DFT results

| compound | space group | system | functional | electronic specific-heat coefficient γ [mJ/(mol K²)] | expt. |
|---|---|---|---|---|---|
| Co5Cu (11-20) | P-6m2, No. 187 | film thickness 3.7 Å | PBEsol+DMFT | 234.84 | - |
| Tb2Fe2CSi2 (010) | C2/m, No. 12 | film thickness 5.8 Å | PBEsol+DMFT | 26.306 | - |
| FeRu4In5 | P4/mmm, No. 123 | constrained to the FeCo4In5 lattice | PBEsol+DMFT | 73.64 | - |
| MgRuGa | Cmcm, No. 63 | - | PBEsol+DMFT | 2.859 | - |
| CoAl6 | P-1, No. 2 | - | PBEsol+DMFT | 7.448 | - |
| H-phase Ti2AlN | - | under uniaxial strain of -1.6% in the [0001] direction | PBEsol+DMFT | 5.252 | unstrained Ti2AlN (MAX phase, P63/mmc): Sommerfeld coefficient = 5.92 mJ/(mol K²) (low-temperature heat capacity) |
| PdPt2Si4 | R-3m, No. 166 | ε_biax = -1.6% in the (0001) plane | PBEsol+DMFT | 5.607 | - |
| WCr2PtC | P4/mmm, No. 123 | - | PBEsol+DMFT | 23.680 | - |
| MoSi2-type Ti2Pd | I4/mmm | +2.25% shear strain between [100] and [001] | PBEsol+DMFT | 5.091 | - |
| RuPd3 | Pm-3m | - | PBEsol+DMFT | 20.796 | - |
| SmCoGe | Pnma, No. 62 | - | PBEsol+DMFT | 4.176 | - |
| Ca2CoPdZn | Imm2, No. 44 | constrained to the Ca2IrPdZn lattice | PBEsol+DMFT | 12.620 | - |
| Ni5AuPd2 | Cmmm, No. 65 | - | PBEsol+DMFT | 227.04 | - |
| VFeBi | P63/mmc, No. 194 | - | PBEsol+DMFT | 27.813 | - |
| Ti2SeO | P-62m, No. 189 | - | PBEsol+DMFT | 1.020 | - |
| TaCoIr | P63/mmc | - | PBEsol+DMFT | 6.024 | - |
| CuSiSO2 | Pmc21, No. 26 | at p = 4 GPa | PBEsol+DMFT | 3.320 | - |
| MoB3 | R-3m, No. 166 | - | PBEsol+DMFT | 2.876 | - |
| Y2CoAl4Ge2 | - | (001)-oriented film, around 10 Å in thickness, indices relative to the ordered structure's axes | PBEsol+DMFT | 20.466 | - |
| Mn3Co5 | Pmm2, No. 25 | - | PBEsol+DMFT | 43.160 | - |
| V4SSe6Te | Cm | on the lattice of Mo4SSe6Te | PBEsol+DMFT | 62.50 | - |
| Co3Cu | I4/mmm | - | PBEsol+DMFT | 100.72 | - |
| SrIrNiZn | R3m, No. 160 | - | PBEsol+DMFT | 7.280 | - |
| ZnNi5 | Cmmm, No. 65 | - | PBEsol+DMFT | 65.22 | - |